| Compound | Space group | System | Method | Isomer shift against CaSnO3 or SnO2 (Sn) [mm/s] | Quadrupole splitting (Sn) [mm/s] | Field gradient Vzz (Sn) [×10²¹ V/m²] | Field gradient's asymmetry (Sn) |
|---|---|---|---|---|---|---|---|
| FeSnRuO₆ | P4₂nm | Sn-119 Moessbauer spectrometry | r²SCAN | 0.15 | -0.38 | 4.41 | 0.53 |
| Ni₅SnSi | P4/mmm | Sn-119 Moessbauer spectrometry | r²SCAN | 1.33 | 0.17 | -2.06 | 0.00 |